Simulation summary

formula; case; theory; calculated widest gap near the Fermi level [eV]; calculated gap between filled and empty levels [eV]
kesterite Cu2ZnSnS4; O_S, 1 in 16; HSE; 1.294; 1.294
In8Te2Se3S3; neutral v_Te (site 2 of 2) in a sheet, 32-atom cell; HISS; 1.290; 1.290